Computed values

| formula | symmetry | system | theory | remark | result |
|---|---|---|---|---|---|
| carbon dioxide | R-3c | - | MACE-MPA-0 (machine-learned potential) | doubtful: it includes the strain energy of another functional's geometry | formation energy -1.5 eV/atom |
| F2FeO2 | P-1 | - | r2SCAN+U+rVV10 | - | formation energy -1.5 eV/atom |
| FeNiPd4 intermetallic | C2/m | - | r2SCAN | - | field gradient Vzz (Fe) 3.96 ×10²¹ V/m²; field gradient's asymmetry (Fe) 0.14; field gradient Vzz (Ni) -3.07 ×10²¹ V/m²; field gradient's asymmetry (Ni) 0.59; quadrupole coupling size (Ni) 12.0 MHz; highest NQR line (Ni) 6.34 MHz |
| CuAu-ordered Ga2SbAs | P-4m2 | - | r2SCAN+rVV10 | - | mean electron effective mass 0.05 m_e |
| N2OZr2 | P1 | - | r2SCAN shifted to the HSE06 gap | - | refractive index at 589 nm (at 37° from c) 2.68; refractive index at 589 nm (at 45° from a) 2.68; refractive index at 589 nm (at 37° from b) 2.70 |
| yttrium gold telluride Y7Au2Te2 | Imm2 | Y 3d, reference: yttrium, in space group 194 | r2SCAN | - | binding energy from the Fermi level 156.26 eV; binding energy shift 0.46 eV; initial state part of the shift 0.47 eV; screening part of the shift -0.01 eV |
| yttrium cobalt nickel germanide Y2Co3NiGe4 | P-4m2 | - | r2SCAN | - | net magnetic moment 0.0 μB/atom |
| hafnium gold phosphide Hf2AuP | R-3m | - | r2SCAN | - | interband ε2 (0.5 eV) 41; interband ε2 (0.75 eV) 38; interband ε2 (1 eV) 37; interband ε2 (1.25 eV) 36; interband ε2 (1.5 eV) 36; interband ε2 (2 eV) 17 |
| Pd8Au3 | - | (100) film, about 8 Å thick ({510} on the underlying cubic axes), with Ni for the outermost Pd | HSEsol | - | computed band gap 0.0 eV |
| FeK2P2S6 | P21/c | - | r2SCAN | - | formation energy -0.8 eV/atom |
| Mg4TiN4 | P-1 | holes | HSE06+SOC | - | highest power factor over relaxation time (300 K) 15 ×10¹⁰ W/(m K² s); highest power factor over relaxation time (600 K) 22 ×10¹⁰ W/(m K² s); highest power factor over relaxation time (900 K) 26 ×10¹⁰ W/(m K² s) |
| aluminum bismuth antimonide Al2BiSb | I-42d | - | r2SCAN+rVV10 | - | vibrational free energy (50 K) 33 meV/atom; vibrational free energy (100 K) 28 meV/atom; vibrational free energy (200 K) 7 meV/atom; vibrational free energy (298 K) -25 meV/atom; vibrational free energy (600 K) -163 meV/atom; vibrational free energy (1000 K) -406 meV/atom |
| nickel copper oxide Ni5Cu12O | P-4m2 | - | r2SCAN | - | density 8.88 g/cm³; energy above competing phases 109 meV/atom; cohesive energy 4.07 eV/atom; states at Fermi level 0.55 per eV per atom |
| CaIr2As2 | P4/nmm | - | r2SCAN | - | nearest neighbours (Ir–As) 2.42 Å; nearest neighbours (Ca–As) 3.23 Å |
| C6H12CaCoO12 | C2/c | - | HSE06 | - | sizes of the largest moments within atomic spheres (Co) 2.65 μB |
| Cs2GeSe3 | C2/m | - | r2SCAN and r2SCAN+rVV10 | - | highest polar longitudinal frequency 330 cm-1 |